DFT results

We ran r²SCAN on cubic Sc2OsPb [Fm-3m] and found that its magnetic moment is 0.00 μB/formula unit. We ran r²SCAN on vanadium aluminum carbide MAX phase [P63/mmc] and found that its magnetic moment is 0.00 μB per formula unit. When tetragonal TiWNi2 [P4/mmm] is calculated with revPBE (remark: doubtful), the total magnetization per formula unit is 0.00 Bohr magnetons. We ran r²SCAN on rhombohedral LiFe7Co16Sn7P [R3m] and found that its total magnetic moment per formula unit is 44.00 μB.